With r2SCAN+rVV10, we obtain for trigonal Sc3OCl7 (#156) a ΔHf of -2.69 eV/atom. With r2SCAN+rVV10, we obtain for CdF2(110) with an YPtSb(110) overlayer a work of separation of 1.62 J m⁻², a smallest cross-interface atomic separation of 2.22 Å and a dipole potential step across the interface of -0.0691 eV. Calculations on a neutral Pt vacancy (V_Pt) (site 2 of 3) in rhombohedral Th3Pt4 (#148) (28-site supercell, μ_Th at the Th-rich limit) with PET-OMat-S (machine-learned potential) yield an E_f of -0.34 eV. Calculations on orthorhombic CdZn4Se4S (#44) with r2SCAN yield a frequency-pressure slope of the highest phonon mode of 8.1 cm-1/GPa, a Gruneisen parameter of the highest phonon mode of 1.67, a lowest Grüneisen parameter among modes from 50 cm-1 upward of -1.2 and a bulk modulus of elasticity of 64 GPa. Calculations on triclinic MgAl2B28 (#1) with r2SCAN yield a stiffness coefficient c44 of 216 GPa, a stiffness coefficient c55 of 206 GPa, a stiffness coefficient c66 of 188 GPa, a stiffness coefficient c14 of 32.0 GPa, a stiffness coefficient c15 of 29.7 GPa and a stiffness coefficient c16 of -7.7 GPa. With r2SCAN+rVV10 with HSE06 band edges, we obtain for the RuAl(100)/Li2S(111) interface (remark: this method failed a lab check: a barrier's change between two metals on one substrate) a barrier height ΦBn of 1.29 eV and a barrier height ΦBp of 3.03 eV. With r2SCAN+SOC, we obtain for mobile electrons in cubic In7AlSb8 (#216) (remark: The undoped crystal's own electrons and holes change the coefficient by 10 μV/K or more up to 10¹⁸ per cm³ at 600 K and up to 10¹⁸ at 900 K, and the second set's often at heavier doping and lower temperature too. Those values hang on the gap, and on giving electrons and holes the same relaxation time. r2SCAN usually makes a gap too narrow. HSE06 gives these bands a gap of 0.38 eV) a largest ratio of power factor to scattering time at 300 K with a thermopower of at least 100 μV/K in magnitude of 0.43 ×10¹⁰ W/(m K² s). Calculations on rhombohedral Rb7Na3Er4(IO3)F21 (#160) with r2SCAN+rVV10 yield a V/N of 17.0 Å³ per atom. With r2SCAN, we obtain for rhombohedral SrMg2Au2Ga2 (#166) an electronic density of states N(EF) with SO coupling of 0.41 per eV per atom. Calculations on monoclinic AgRuTaO5 (#7) with r2SCAN yield a calculated VBM–CBM gap of 0.00 eV. With r2SCAN+rVV10, we obtain for the (011) face of triclinic CaB2O(OH)6·2H2O (#2) (H termination above H, from the bulk band edges) a surface ionisation energy of 6.48 eV. Calculations on Cl substituting for Br (site 1 of 2) in Li2BrI (Cm) (1 in 12) with r2SCAN yield a substitutional energy of -0.40 eV. Calculations on triclinic Cs2RbNp2O7 (#2) with r2SCAN+U yield a V/N of 18.8 Å³ per atom. Calculations on monoclinic KNbO(P2O7) (#14) with r2SCAN shifted to the HSE06 gap yield a refractive index for 589 nm light polarised parallel to the b-axis of 1.66, a refractive index n at 12° from [100] (λ = 589 nm) of 1.68 and a n (λ = 589 nm, E at 11° to c) of 1.72. Calculations on orthorhombic CuMnSnS4 (#74) with r2SCAN yield a density of states at the Fermi level of 0.29 per eV per atom. With SG4, we obtain for Mg3CdO4 (Cmmm) an average ε∞ of 3.902 and a directionally averaged long-wavelength refractive index of 1.975. Calculations on chalcopyrite CuBSe2 (carriers: holes) with PBEsol, with HSE06's band energies yield a hole mobility along the highest-mobility axis (full matrix elements) of 1000 cm²/(V s), an in-plane hole mobility (ab plane of a tetragonal, trigonal or hexagonal crystal) of 680 cm²/(V s), a hole mobility μh along the tetragonal, trigonal or hexagonal c axis of 1000 cm²/(V s), a hole mobility weighted by the density-of-states effective mass to the power 3/2 of 340 cm²/(V s), a momentum scattering time of holes of 220 fs and an abs(S) at nh = 10¹⁸ cm⁻³ (same model) of 360 μV/K. Calculations on the (10-10) face of hexagonal Zr5Al3C (#193) with r2SCAN (remark: on (10−10), next to Al and Zr) yield a final-state energy for H2O dissociation onto adjacent sites (r2SCAN) of -2.70 eV. With HSE06, on the structure from r2SCAN+U, we obtain for rhombohedral BiMg2FeO6 (#146) a HSE06 electronic dielectric constant of 4.31. Calculations on monoclinic Cd2Sn2As3P (#5) with r2SCAN+rVV10 (remark: may be too low, without LO-TO splitting) yield a max. phonon frequency of 333 1/cm. Calculations on Tl(0001) on a rhombohedral perovskite-structured LaAlO3(10−10) substrate with r2SCAN+rVV10 with HSE06 band edges yield a barrier height ΦBn of 1.44 eV. Calculations on triclinic CuS2O7 (#2) with PBEsol yield a ΔHf of -1.20 eV/atom. With r2SCAN+SOC, we obtain for tetragonal PtCoGeSi (#99) a density of states within about 0.2 eV of the Fermi energy of 0.594 states/eV per atom. With r2SCAN+SOC, we obtain for holes in pyrochlore scandium disilicate (#227) a Seebeck coefficient at 300 K and a carrier concentration of 1e+18 cm⁻³ of 766 μV/K, a Seebeck coefficient at 300 K and a carrier concentration of 1e+19 cm⁻³ of 567 μV/K, a Seebeck coefficient at 300 K and a carrier concentration of 1e+20 cm⁻³ of 370 μV/K and a Seebeck coefficient at 300 K and a carrier concentration of 1e+21 cm⁻³ of 178 μV/K. Calculations on a film of rhombohedral Al2O3(0001) on MgI2(0001) with r2SCAN+rVV10 with HSE06 band edges yield a VBM of Al2O3 relative to MgI2 of -0.805 eV and a CBM of Al2O3 relative to MgI2 of 3.25 eV. Calculations on rhombohedral bismuth oxyfluoride (BiOF) (#146) with r2SCAN yield a ΔHf of -1.74 eV/atom. Calculations on tetragonal TiNiAl5 (#123) with r2SCAN yield a stiffness coefficient c11 of 238 GPa, a stiffness coefficient c12 of 37.9 GPa, a stiffness coefficient c13 of 79.1 GPa, a stiffness coefficient c33 of 214 GPa, a stiffness coefficient c44 of 64.9 GPa and a stiffness coefficient c66 of 70.7 GPa. With MACE-MPA-0 (machine-learned potential), we obtain for orthorhombic Rb3CuI2 (#71) (+1.5% (001) biaxial strain, out-of-plane dimension fixed) a frequency of the lowest Γ-point optical mode (negative values denote imaginary frequencies) of 30.60 1/cm. Calculations on YBO3 (P-1) (at 600 K) with r2SCAN yield a lattice thermal conductivity of 2.0 W/m·K, a lattice thermal conductivity κ_pure of isotopically pure material of 2.1 W/m·K, a κL at 100 nm grain size of 1.9 W/m·K, a phonon thermal diffusivity Dph of 0.65 mm²/s, a volumetric heat capacity at constant volume of 3.17 MJ/(m³ K) and a heat-capacity-weighted anharmonic phonon linewidth as a percentage of frequency of 5.0. Calculations on orthorhombic SiOSe (#62) with rev-vdW-DF2 yield a mass density of 3.35 g/cm3 and a decomposition energy (negative if stable) of 73 meV per atom. With r2SCAN, we obtain for RhGe4 (P3121) a stiffness coefficient c11 of 174 GPa, a stiffness coefficient c12 of 81.1 GPa, a stiffness coefficient c13 of 65.7 GPa, a stiffness coefficient c33 of 208 GPa, a stiffness coefficient c44 of 59.2 GPa and a stiffness coefficient c14 of 10.5 GPa. With WC, we obtain for monoclinic Na2AuBi3ZrS8 (#12) a conduction-band effective mass of 0.24 m_e.